Simulation summary

At the r2SCAN+rVV10 level, CdAg$_3$Na$_3$Br$_8$ (No. 166) shows a unit cell volume (hexagonal axes, 45 atoms) of 1170 Å³.

At the SevenNet-0 (machine-learned potential) level, perovskite RuYO$_3$ shows a conventional cell volume (Z = 4) of 235.2 Å³.

According to DFT-LDA, Ta3Rh (Pm-3n) has a volume of the conventional unit cell of 130.3 Å³ and a number of formula units Z of 2.

At the r2SCAN+rVV10 level, Os$_3$As$_4$Te$_2$ (No. 58) shows a cell volume (Z = 2) of 340.0 Å³.

At the r²SCAN level, AlCrNb (No. 38) shows a volume of the conventional unit cell of 365.0 Å³, a number of atoms in the cell of 24 and a volume per atom of 15.21 Å³.

According to r2SCAN+rVV10, ordered Hg$_{0.5}$Cd$_{0.5}$Se (No. 19) has a conventional cell volume of 446.9 Å³, a number of atoms in the cell of 16 and a volume per atom of 27.93 Å³.

At the vdW-DF3-opt1 level, NiRhAs (No. 216) shows a unit cell volume (Z = 4) of 173.9 Å³.

At the GGA-PBE level, orthorhombic SnCd$_2$O$_4$ shows a cell volume V (14 atoms) of 187.7 Å³ and a volume per atom of 13.41 Å³.

At the SevenNet-l3i5 (machine-learned potential) level, Sn$_3$NiAg$_2$La$_3$ (No. 189) shows a cell volume (9 atoms) of 229.2 Å³ and a volume per atom of 25.47 Å³.

According to r²SCAN, HfZrCO (P4/mmm) has a conventional cell volume (Z = 1) of 49.11 Å³ and a volume per atom of 12.28 Å³.

At the HISS+SOC level, Sn$_4$TiZr$_4$Sc (No. 83) shows a volume of the unit cell of 221.0 Å³, a number of atoms in the cell of 10 and a volume per atom of 22.10 Å³.

At the rVV10 level, BaV$_2$O$_8$Se (No. 62) shows a unit cell volume of 685.9 Å³ and a number of atoms in the cell of 48.

According to GGA-PBEsol, Ge$_5$SiN$_8$ (No. 82) has a unit-cell volume of 307.6 Å³ and a number of formula units Z of 2.

At the EAM (force field) level, Mo$_7$Ta (No. 10) shows a unit cell volume of 126.8 Å³ and a number of formula units Z of 1.

At the revPBE level, isoferroplatinum (FePt$_3$) (remark: not the ground state) shows a unit cell volume (Z = 1) of 60.84 Å³.

At the HISS level, AlGa$_5$N$_4$P$_2$ (No. 156) shows a cell volume of 163.6 Å³ and a number of formula units Z of 1.

According to GGA-PBEsol, NaHF$_2$ (No. 166) has a unit cell volume (hexagonal axes, 12 atoms) of 145.2 Å³.

At the r²SCAN level, Ta$_2$LuB$_6$ (No. 166) shows a conventional cell volume (hexagonal axes) of 257.9 Å³ and a number of formula units Z of 3.

According to WC, MgPtSn (F-43m) has a unit-cell volume (12 atoms) of 252.7 Å³ and a volume per atom of 21.06 Å³.

At the HSEsol level, La3Au2Sn4 (C2/m) shows a unit cell volume (Z = 2) of 486.1 Å³ and a volume per atom of 27.01 Å³.

At the r2SCAN+rVV10 level, RhAgF$_6$ (No. 2) shows a unit cell volume of 103.4 Å³ and a number of formula units Z of 1.

At the HSE level, Mn$_2$HgMgTe$_4$ (No. 160) (remark: not the ground state) shows a cell volume V (hexagonal axes) of 809.6 Å³ and a number of formula units Z of 3.

According to r²SCAN, CoO$_2$ (No. 62) has a unit cell volume (Z = 4) of 110.0 Å³ and a volume per atom of 9.170 Å³.

According to r²SCAN, ThCu$_2$Ba$_2$S$_5$ (No. 12) has a conventional cell volume of 480.2 Å³ and a number of formula units Z of 2.